Calculated properties

Calculations on dhcp Al (P6$_3$/mmc) with revPBE yield a volume of the unit cell of 67.31 Å³, a number of atoms in the cell of 4 and a volume per atom of 16.83 Å³.
With vdW-DF-C09, we obtain for full-Heusler TaCo$_2$Sn a volume of the unit cell of 227.6 Å³, a number of formula units Z of 4 and a volume per atom of 14.23 Å³.
With r²SCAN+rVV10, we obtain for SiB$_5$CP$_5$ (P3m1) a volume of the unit cell of 137.8 Å³ and a number of formula units Z of 1.
With MACE-MPA-0+D3(BJ) (machine-learned potential), we obtain for HfZr3Se8 (P-3m1) a volume of the unit cell of 292.8 Å³ and a number of formula units Z of 1.
With optB88-vdW, we obtain for C15 HoRh$_2$ a volume of the unit cell of 422.2 Å³ and a number of atoms in the cell of 24.
With PET-OMAD-S (machine-learned potential), we obtain for NaNbO$_2$ (sodium niobium oxide) (P6$_3$/mmc) a volume of the unit cell of 86.96 Å³ and a number of atoms in the cell of 8.
With r²SCAN+SOC, we obtain for Fr$_3$CsPt$_2$H$_4$ (francium cesium platinum hydride) (Amm2) a volume of the unit cell of 546.1 Å³ and a number of formula units Z of 2.
With rev-vdW-DF2, we obtain for TaI2ClF6 (Cc) a volume of the unit cell of 956.4 Å³, a number of formula units Z of 4 and a volume per atom of 23.91 Å³.
Calculations on CuPd3 (Pm-3m) with MEAM (force field) yield a volume of the unit cell of 55.19 Å³, a number of formula units Z of 1 and a volume per atom of 13.80 Å³.
With DFT (LDA), we obtain for Cl (Pbca) a volume of the unit cell of 368.3 Å³ and a number of atoms in the cell of 16.
With DFT (LDA), we obtain for Ni$_4$InAl$_3$ intermetallic (P4/mmm) a volume of the unit cell of 97.46 Å³, a number of formula units Z of 1 and a volume per atom of 12.18 Å³.
Calculations on YTiH$_6$ (yttrium titanium hydride) (Fm$\bar{3}$m) with DFT (PBEsol) yield a volume of the unit cell (Z = 4) of 468.5 Å³.
Calculations on Li$_3$Cu$_2$FeO$_6$ (lithium copper iron oxide) (C2/m) with r²SCAN+U yield a volume of the unit cell (Z = 2) of 210.2 Å³.
Calculations on Zr$_6$AlSiC$_4$ (P$\bar{6}$m2) with DFT (PBE) yield a volume of the unit cell (12 atoms) of 187.5 Å³.
With DFT (r2SCAN), we obtain for Hf2MoIr (Fm-3m) a volume of the unit cell (Z = 4) of 279.4 Å³.
With DFT (r2SCAN), we obtain for 9R diamond (C) a volume of the unit cell (hexagonal axes) of 101.7 Å³, a number of atoms in the cell of 18 and a volume per atom of 5.650 Å³.